Simulation summary

* zinc-blende ZnS in F-43m, no. 216, V<sub>S</sub>–H<sub>i</sub> center: HSE06 hybrid DFT metastable (+2/+3) charge transition level above the VBM 1.70 eV, metastable (+2/+3) charge transition level below the CBM 1.67 eV, metastable (0/+1) charge transition level above the VBM 2.89 eV, metastable (0/+1) charge transition level below the CBM 0.48 eV, metastable (-1/0) charge transition level above the VBM 2.18 eV, metastable (-1/0) charge transition level below the CBM 1.19 eV
* Ti4MoBi in C2/m: r2SCAN meta-GGA nearest-neighbour Ti–Ti distance 2.75 Å, minimum Ti–Mo interatomic distance 2.76 Å, minimum Ti–Bi interatomic distance 2.89 Å